| crystal | symmetry | system | method | remark | result |
|---|---|---|---|---|---|
| MnPd4Zn | C2/m | - | DFT (r2SCAN) | - | net magnetic moment μ 0.00 μ_B/atom |
| Ni₁₂Al₃Si | P4/mmm, #123 | - | DFT (r2SCAN) | - | V_zz at the Si nucleus -0.01 ×10²¹ V/m² |
| CsCN | R3m, #160 | - | DD-PBE0 | - | theoretical band gap 8.48 eV |
| Hg2VO3(PO4) | Cm | - | DFT (r2SCAN) | - | electron band mass 1.50 m_0 |
| MnAsSe₄ | C2/m, #12 | 600 K | r²SCAN+rVV10 | metallic, and in good metals electrons carry most of the heat; the lattice part leaves out scattering by electrons, so may be too high | phononic part of the thermal conductivity for heat flow along the crystallographic a axis 0.88 W/m·K; b-axis lattice thermal conductivity 6.4 W/m·K; lattice thermal conductivity along the c axis 6.6 W/m·K |
| RhZn₈ | I4/mmm, #139 | - | DFT (r2SCAN) | - | ΔH_f -0.14 eV atom⁻¹ |
| C₆H₁₀BrNO₂ | P-1, #2 | - | DFT (LDA) | doubtful: it includes the strain energy of another functional's geometry | ΔH_f -0.50 eV atom⁻¹ |
| W₂GaC | R3m, #160 | - | DFT-PBEsol | without LO-TO splitting | highest Γ-point phonon frequency 689 cm^-1 |
| FeIr₃ | C2/m, #12 | - | DFT (r2SCAN) | - | magnitude of m_s(Fe) with SOC 3.17 μB |
| IrF₃ | R-3c, #167 | - | r²SCAN shifted to the HSE06 gap | - | refractive index perpendicular to the c axis at 589 nm 2.08; refractive index for 589 nm light polarised parallel to the c-axis 2.14 |
| Ti5Cu3 | P-4m2 | - | EAM (force field) | doubtful: it relaxed to a cell whose proportions differ from the given one's by over 8% | second-order elastic constant C11 209.4 GPa; second-order elastic constant C12 35.23 GPa; second-order elastic constant C13 42.19 GPa; second-order elastic constant C33 221.5 GPa; second-order elastic constant C44 -0.35 GPa |
| interface of GaAs₁₋ₓSbₓ (x = 0.8125) with GaSb grown on GaSb(001) | - | - | HSE06 + SOC | - | conduction band step from GaAs₀.₁₈₇₅Sb₀.₈₁₂₅ to GaSb 0.244 eV; valence band step from GaSb to GaAs₀.₁₈₇₅Sb₀.₈₁₂₅ -0.0259 eV; theoretical energy gap of GaAs₀.₁₈₇₅Sb₀.₈₁₂₅ 0.371 eV; theoretical energy gap of GaSb 0.589 eV |